DFT results

DFT-r2SCAN run on InC in Fm-3m finished: cell volume = 110.3 Å³, number of atoms in the cell = 8
SevenNet-l3i5 (machine-learned potential) run on PdAg2F3Br in Amm2 finished: unit-cell volume = 263.4 Å³, number of formula units Z = 2
PET-OMAD-S (machine-learned potential) run on LaBaSi4 in P6/mmm finished: unit cell volume (6 atoms) = 135.6 Å³
DFT-r2SCAN run on BeP2 in P2_1/c finished: volume of the conventional unit cell (Z = 8) = 390.2 Å³
AM05 run on AlGaZnSeS2Te in P1 finished: unit cell volume = 170.2 Å³, number of formula units Z = 1, volume per atom = 24.31 Å³
DFT-PBEsol run on GaInPt in F-43m finished: volume of the unit cell (Z = 4) = 234.9 Å³
PET-OMat-S (machine-learned potential) run on zinc-blende BiIn finished: unit-cell volume (Z = 4) = 323.3 Å³
DFT-r2SCAN run on Sc4C5 in Pbam finished: cell volume (Z = 2) = 231.1 Å³
DFT-r2SCAN run on InCo2Ti2 in Cmmm finished: cell volume = 154.7 Å³, number of formula units Z = 2
HSEsol run on CuCdBS3 in Cc finished: cell volume (24 atoms) = 404.9 Å³
PBE+D3(BJ) run on AgAuO8Br2 in R3m finished: volume of the conventional unit cell (hexagonal axes) = 938.2 Å³, number of formula units Z = 3, volume per atom = 26.06 Å³
DFT-PBEsol run on Co2Pt3Si10 in I4/mmm finished: cell volume V = 432.9 Å³, number of formula units Z = 2